With r²SCAN, we obtain for Ti6CrFe5 (Immm) a plasma frequency of 3.92 eV, a rms Fermi velocity of 3.74 ×10⁵ m/s, a resistivity times mean free path of 13.0 ×10⁻¹⁶ Ω m², a lowest plasma frequency of 3.76 eV, a highest plasma frequency of 4.08 eV and a resistivity times mean free path along best axis of 11.6 ×10⁻¹⁶ Ω m².